Computed values

HSE06 hybrid DFT gives HfPd [P4/nmm] a unit cell volume (Z = 2) of 73.28 Å³.
GGA-PBEsol predicts that Zr4SnC2Se [P-6m2] has a cell volume of 134.4 Å³ and a number of formula units Z of 1.